Computed values

melt-quenched amorphous Al2O3-SiO2-HfO2 (molar ratio 32.5:37.1:30.5) | r2SCAN+rVV10 (remark: a learned potential made the glass) | vibrational entropy S_vib at room temperature: 1.83 k_B per atom | ZPE: 89.2 meV/atom
a-Fe48Co22Si19P11 | r2SCAN meta-GGA (remark: a learned potential made the glass) | vibrational entropy S_vib at room temperature: 3.20 k_B per atom | ZPE: 43.3 meV/atom
melt-quenched amorphous Sb35Se35Te30 | r2SCAN+rVV10 (remark: a learned potential made the glass) | vibrational entropy S_vib at room temperature: 5.74 k_B per atom | ZPE: 19.4 meV/atom
melt-quenched amorphous Al2O3-HfO2-SiO2-ZrO2 (molar ratio 43.9:25.9:20.1:10.1) | r2SCAN+rVV10 (remark: a learned potential made the glass) | vibrational entropy S_vib at room temperature: 1.78 k_B per atom | ZPE: 86.8 meV/atom
melt-quenched amorphous Se57Ge26Sb17 | r2SCAN+rVV10 (remark: a learned potential made the glass) | vibrational entropy S_vib at room temperature: 5.06 k_B per atom | ZPE: 25.0 meV/atom
amorphous Zn56Ge30W14 oxide | r2SCAN+rVV10 (remark: a learned potential made the glass) | vibrational entropy S_vib at room temperature: 2.59 k_B per atom | ZPE: 69.1 meV/atom
melt-quenched amorphous P2O5-doped SiO2 (10.5 mol% P2O5) | r2SCAN+rVV10 (remark: a learned potential made the glass) | vibrational entropy S_vib at room temperature: 1.70 k_B per atom | ZPE: 106 meV/atom
melt-quenched amorphous Te82Si12Se6 | r2SCAN+rVV10 (remark: a learned potential made the glass) | vibrational entropy S_vib at room temperature: 5.75 k_B per atom | ZPE: 21.9 meV/atom
melt-quenched amorphous Al2O3-SrO-HfO2 (molar ratio 29:42.6:28.4) | r2SCAN+rVV10 (remark: a learned potential made the glass) | vibrational entropy S_vib at room temperature: 2.38 k_B per atom | ZPE: 72.5 meV/atom
melt-quenched amorphous ZnO/B2O3-doped SiO2 (7.3 mol% ZnO and 3.6 mol% B2O3) | r2SCAN+rVV10 (remark: a learned potential made the glass; the cells have voids) | vibrational entropy S_vib at room temperature: 1.76 k_B per atom | ZPE: 104 meV/atom
a-Co45B22Fe18Sc15 | r2SCAN meta-GGA (remark: a learned potential made the glass) | vibrational entropy S_vib at room temperature: 3.02 k_B per atom | ZPE: 49.1 meV/atom
melt-quenched amorphous Al0.73Ba0.22B0.05O0.6N0.53 | r2SCAN+rVV10 (remark: a learned potential made the glass) | vibrational entropy S_vib at room temperature: 2.00 k_B per atom | ZPE: 84.1 meV/atom
melt-quenched amorphous Hf0.88Ba0.12O0.92N0.64 | r2SCAN+rVV10 (remark: a learned potential made the glass) | vibrational entropy S_vib at room temperature: 2.66 k_B per atom | ZPE: 64.8 meV/atom
melt-quenched amorphous Ga2O3-In2O3-ZnO-Al2O3 (molar ratio 61.5:16.5:16.5:5.5) | r2SCAN+rVV10 (remark: a learned potential made the glass) | vibrational entropy S_vib at room temperature: 2.37 k_B per atom | ZPE: 69.5 meV/atom
melt-quenched amorphous Si0.28B0.55H0.17 (ρ = 1.849 g/cm³) | r2SCAN+rVV10 (remark: a learned potential made the glass) | vibrational entropy S_vib at room temperature: 1.29 k_B per atom | ZPE: 124 meV/atom
melt-quenched amorphous Y2O3-doped Ta2O5 (23 mol% Y2O3) | r2SCAN+rVV10 (remark: a learned potential made the glass) | vibrational entropy S_vib at room temperature: 2.47 k_B per atom | ZPE: 70.0 meV/atom
melt-quenched amorphous Si0.5B0.1N0.13H0.27 (ρ = 1.971 g/cm³) | r2SCAN+rVV10 (remark: a learned potential made the glass) | vibrational entropy S_vib at room temperature: 1.68 k_B per atom | ZPE: 121 meV/atom
melt-quenched amorphous C0.81H0.19 (ρ = 2.206 g/cm³) | r2SCAN+rVV10 (remark: a learned potential made the glass) | vibrational entropy S_vib at room temperature: 0.640 k_B per atom | ZPE: 194 meV/atom
a-Co68Ga20Zr12 | r2SCAN meta-GGA (remark: a learned potential made the glass) | vibrational entropy S_vib at room temperature: 3.90 k_B per atom | ZPE: 33.0 meV/atom
melt-quenched amorphous Te77Sb12In11 | r2SCAN+rVV10 (remark: a learned potential made the glass) | vibrational entropy S_vib at room temperature: 6.11 k_B per atom | ZPE: 16.6 meV/atom
melt-quenched amorphous Si0.1C0.58H0.32 (ρ = 2.470 g/cm³) | r2SCAN+rVV10 (remark: a learned potential made the glass; the glass is under strong stress) | vibrational entropy S_vib at room temperature: 0.674 k_B per atom | ZPE: 202 meV/atom
amorphous Hf72Ti28 oxide | r2SCAN+rVV10 (remark: a learned potential made the glass) | vibrational entropy S_vib at room temperature: 2.32 k_B per atom | ZPE: 70.1 meV/atom
melt-quenched amorphous Bi2O3-doped GeO2 (11.7 mol% Bi2O3) | r2SCAN+rVV10 (remark: a learned potential made the glass) | vibrational entropy S_vib at room temperature: 2.56 k_B per atom | ZPE: 73.5 meV/atom
melt-quenched amorphous Se39S33Ge28 | r2SCAN+rVV10 (remark: a learned potential made the glass) | vibrational entropy S_vib at room temperature: 4.32 k_B per atom | ZPE: 35.3 meV/atom
amorphous Si67B19Al14 oxide | r2SCAN+rVV10 (remark: a learned potential made the glass; the cells have voids) | vibrational entropy S_vib at room temperature: 1.70 k_B per atom | ZPE: 107 meV/atom
amorphous Ti35Te65 oxide | r2SCAN+rVV10 (remark: a learned potential made the glass) | vibrational entropy S_vib at room temperature: 2.62 k_B per atom | ZPE: 65.9 meV/atom
a-Fe60Co20B14Zr6 | r2SCAN meta-GGA (remark: a learned potential made the glass) | vibrational entropy S_vib at room temperature: 3.27 k_B per atom | ZPE: 43.7 meV/atom
melt-quenched amorphous In2O3-HfO2 (molar ratio 56.2:43.8) | r2SCAN+rVV10 (remark: a learned potential made the glass) | vibrational entropy S_vib at room temperature: 2.66 k_B per atom | ZPE: 61.6 meV/atom
melt-quenched amorphous Ga2O3-ZnO-SnO2-Al2O3 (molar ratio 24.7:38.7:28:8.7) | r2SCAN+rVV10 (remark: a learned potential made the glass) | vibrational entropy S_vib at room temperature: 2.37 k_B per atom | ZPE: 69.9 meV/atom
amorphous Hf37Al33La30 oxide | r2SCAN+rVV10 (remark: a learned potential made the glass) | vibrational entropy S_vib at room temperature: 2.43 k_B per atom | ZPE: 69.1 meV/atom
melt-quenched amorphous SiO2-Y2O3 (molar ratio 75.8:24.2) | r2SCAN+rVV10 (remark: a learned potential made the glass) | vibrational entropy S_vib at room temperature: 2.01 k_B per atom | ZPE: 88.5 meV/atom
amorphous In42Sn27Ge18Si13 oxide | r2SCAN+rVV10 (remark: a learned potential made the glass) | vibrational entropy S_vib at room temperature: 2.37 k_B per atom | ZPE: 72.4 meV/atom